Task: estimate the LDA result for SiP2O7 (silicon diphosphate) (space group Pa-3, #205) (remark: the highest polar mode's).
Answer: TO phonon at Γ 1218 cm⁻¹

Task: estimate the r2SCAN+rVV10 result for 1L-Bi2Se3/TiSe2.
Answer: unrelaxed work of separation 0.249 J/m², spacing 3.327 Å, work function of the contact 5.522 eV and change of vacuum level on adding the sheet -0.101 eV

Q: What does r²SCAN give for a (211) slab of Sn2Ag3Ge3P6 (space group I-43m, #217) (terminated by Ag over 2 Sn)?
A: The work function is 5.11 eV.

Q: What does r²SCAN give for Al2Ti2HfN2 (space group P-3m1, #164)?
A: The shear modulus is 70 GPa and the Young's modulus is 183 GPa.

Task: estimate the r²SCAN result for Pt6RuTa2 (space group C2/m, #12).
Answer: volume 15.4 Å³ per atom

Q: What does r²SCAN give for AlAu6Zr2 (space group C2/m, #12)?
A: The interband ε2 (3 eV) is 16 and the interband ε2 (5 eV) is 12.

Q: What does r2SCAN+rVV10 give for non-crystalline Ge36Si17As16Te31 (remark: a learned potential made the glass)?
A: The density is 4.95 g/cm³.

Task: estimate the r²SCAN result for the Ir–Ni antisite pair in IrNi7 (space group Fm-3m, #225) (charge: 0).
Answer: energy to exchange two nearby atoms -0.14 eV

Task: estimate the r²SCAN result for HoNi4P2 (space group P42/mnm).
Answer: nearest neighbours (Ni–P) 2.29 Å and nearest neighbours (Ho–P) 2.78 Å

Task: estimate the r²SCAN result for L12 ZnPt3.
Answer: states at Fermi level with spin-orbit coupling 0.99 per eV per atom and cohesive energy with spin-orbit coupling 4.57 eV/atom

Q: What does r2SCAN with spin–orbit coupling give for VF3 (space group I41/a)?
A: The spin magnetisation is 0.33 T.

Task: estimate the r²SCAN result for Al3ZnSc2 (space group R-3m, #166).
Answer: magnetic moment 0.07 μB per atom

Task: estimate the r²SCAN result for Ba3ReO5Cl2 (space group Cmcm).
Answer: electron mass (along c) 9.1 m_e, electron mass (along a) 9.7 m_e and electron mass (along b) 39 m_e

Task: estimate the r2SCAN with HSE06 band edges result for H at an interstitial site (H(i)) in Cu2BaSe2 (space group Pnma, #62) (at the defect's most favorable μ limit).
Answer: formation energy with Fermi level at valence band top (charge +1) 1.39 eV, formation energy with Fermi level at valence band top (charge 0) 1.91 eV and formation energy with Fermi level at valence band top (charge -1) 2.76 eV

Q: What does r2SCAN+U give for AgCuF3 (space group Pbam)?
A: The formation energy is -1.60 eV per atom.

Task: estimate the GGA-PBEsol result for Na2Li2STe (space group P4mm, #99).
Answer: formation energy -0.88 eV per atom

Q: What does r²SCAN give for Ni6CrTi (space group P-6m2, #187)?
A: The electrons per atom (filled shells, Ti 3d) is 3.0, the band centre from the Fermi level (filled shells, Ti 3d) is -2.78 eV, the electrons per atom (filled shells, Cr 3d) is 5.1, the band centre from the Fermi level (filled shells, Cr 3d) is -2.44 eV, the electrons per atom (filled shells, Ni 3d) is 8.8 and the band centre from the Fermi level (filled shells, Ni 3d) is -2.15 eV.

Q: What does mBEEF give for a (100) slab of Zn4HgS4Se (space group Imm2, #44) (film thickness 7.8 Å)?
A: The theoretical band gap is 1.92 eV.

Q: What does PBEsol+SOC give for CuNi2Pt3 (space group P4/mmm, #123)?
A: The density of states within about 0.2 eV of the Fermi level is 1.360 states/eV per atom, the largest spin moment on one atom is 0.580 μB and the largest orbital moment on one atom, in size is 0.067 μB.

Task: estimate the r2SCAN with HSE06 band edges result for the F vacancy (VF) in LuSeO3F (space group P2_1/m, #11) (remark: further charges may be stable).
Answer: unpaired electrons (charge +1) 0.00 and unpaired electrons (charge 0) 1

Q: What does r²SCAN give for PtIr7 (space group Fm-3m, #225)?
A: The states at the Fermi level is 1.00 per eV per atom.

Q: What does r2SCAN+rVV10 with HSE06 band edges give for an orthorhombic SrCaSi(001)/monoclinic Bi2Se3O10(100) heterostructure?
A: The valence offset (film less substrate) is 4.23 eV.

Q: What does r²SCAN give for Ag4AsSe3 (space group Cc, #9)?
A: The states at the Fermi level per eV per atom of its element (Ag 4d) is 0.044, the states at the Fermi level per eV per atom of its element (As 4s) is 0.010, the states at the Fermi level per eV per atom of its element (As 4p) is 0.54 and the states at the Fermi level per eV per atom of its element (Se 4p) is 0.18.

Q: What does r²SCAN give for Zr2LiNa3Se6 (space group C2/m, #12)?
A: The distance to the next valence band is 0.00 eV.

Task: estimate the r2SCAN+rVV10 result for LiLaBi (space group P63/mmc).
Answer: electrons per atom (filled shells, Bi 6p) 3.9 and band centre from the Fermi level (filled shells, Bi 6p) -2.82 eV

Q: What does BEEF-vdW give for Al3Ni2Pt (space group P4/mmm, #123)?
A: The formation energy is -0.74 eV per atom.

Task: estimate the r²SCAN result for Mg2Pt3O8 (space group C2/m) (remark: without LO-TO splitting).
Answer: highest zone-center phonon 694 cm⁻¹

Task: estimate the r²SCAN result for a (10-10) slab of FeHfGe (space group P-62m, #189) (terminated by Hf over Ge).
Answer: surface energy 2.30 J/m²

Task: estimate the r²SCAN result for Nb9Pt4Ga (space group I4/mcm).
Answer: interband ε2 (0.5 eV) 117, interband ε2 (0.75 eV) 87, interband ε2 (1 eV) 61, interband ε2 (1.25 eV) 44, interband ε2 (1.5 eV) 37 and interband ε2 (2 eV) 31

Q: What does r²SCAN give for a (112) slab of Cs4OCNCl3 (space group I4mm, #107)?
A: The surface energy is 0.15 J/m².

Q: What does HSE06 give for Al on Si's site next to interstitial Na in diamond cubic Si (space group Fd-3m)?
A: The binding energy (positive if they attract) (Al_Si(-1) + Na_i(+1) → Al_Si–Na_i(0)) is 0.62 eV.

Task: estimate the r2SCAN+rVV10 with HSE06 band edges result for the I vacancy (VI) in vacancy-ordered double perovskite cesium hexaiodotellurate(IV) (μi fixed by the host's decomposition phases).
Answer: formation energy with Fermi level at valence band top (charge +1) -0.12 eV, formation energy with Fermi level at valence band top (charge 0) 0.74 eV and formation energy with Fermi level at valence band top (charge -1) 2.29 eV